Formula  Space group  Case  Method  Acceptor emission bandwidth at RT [eV]  Huang-Rhys factor of the defect
SrCuZnGaSe2S2  P3_1  P-on-S substitution  the study of a defect (r2SCAN, along one configuration coordinate)  0.26  8.2